DFT results

## Na₂SiSe₃ (#36)
DFT (PBEsol) results
cell volume: 660.6 Å³
number of atoms in the cell: 24

## Hf2TaNb2C5 (C2/m)
PET-OMat-S (machine-learned potential) results
cell volume: 235.5 Å³
number of formula units Z: 2

## SrRh₂Zn₂ (#139)
DFT (PBEsol) results
cell volume (10 atoms): 185.4 Å³
volume per atom: 18.54 Å³

## hexagonal close-packed elemental ruthenium
r2SCAN meta-GGA results
cell volume (2 atoms): 26.97 Å³

## disilver carbonate (#12)
r2SCAN meta-GGA results
cell volume (Z = 4): 306.4 Å³

## ScMn₂SiC (#63)
r2SCAN meta-GGA results
cell volume (Z = 4): 255.2 Å³

## AgAlTe₂O₈ (#13)
r2SCAN meta-GGA results
cell volume: 278.9 Å³
number of atoms in the cell: 24

## Rb₂PbCd₂Te₄ (#12)
HISS results
cell volume (Z = 2): 672.7 Å³
volume per atom: 37.37 Å³

## RbCrV2O7 (P21/c)
r2SCAN+U results
cell volume (44 atoms): 676.3 Å³

## Rh₂CrAl (#123)
r2SCAN meta-GGA results
cell volume: 54.20 Å³
number of formula units Z: 1

## AgGa₃As₂S₂ (#115)
BLYP results
cell volume: 196.2 Å³
number of atoms in the cell: 8

## RbNaTe (#61)
r2SCAN meta-GGA results
cell volume: 868.8 Å³
number of formula units Z: 8

## CsCaSbBr₆ (#149)
MS-PBEl results
cell volume: 412.6 Å³
number of atoms in the cell: 9
volume per atom: 45.84 Å³

## CaYCuZn (F-43m)
r2SCAN meta-GGA results
cell volume (16 atoms): 353.4 Å³
volume per atom: 22.09 Å³

## SrMn₂Sb₂ (#164)
HSE06 hybrid DFT results
remark: not the ground state; doubtful: it relaxed to a cell whose proportions differ from the given one's by over 8%
cell volume: 147.8 Å³
number of formula units Z: 1
volume per atom: 29.57 Å³

## VSb₃S₆ (#11)
r2SCAN+rVV10 results
cell volume: 465.2 Å³
number of atoms in the cell: 20
volume per atom: 23.26 Å³

## Si₂Te₃S (#5)
DFT (PBEsol) results
cell volume: 358.5 Å³
number of formula units Z: 2
volume per atom: 29.87 Å³

## SnSi7 (P-43m)
DFT (PBE) results
cell volume: 176.9 Å³
number of atoms in the cell: 8

## BaPbO₂ (#9)
r2SCAN meta-GGA results
cell volume (Z = 4): 324.5 Å³

## ZrV₂C (#194)
HSE12s+SOC results
cell volume (Z = 2): 107.6 Å³
volume per atom: 13.45 Å³

## W₅Cu (#65)
HISS results
cell volume: 183.9 Å³
number of formula units Z: 2

## Ca₅Ge₄ (#62)
r2SCAN meta-GGA results
cell volume (36 atoms): 941.4 Å³
volume per atom: 26.15 Å³

## Cd₃HgZn₂Se₆ (#8)
r2SCAN meta-GGA results
cell volume (24 atoms): 644.8 Å³

## SrAuGa2Sn (Imm2)
BLYP results
cell volume (10 atoms): 261.5 Å³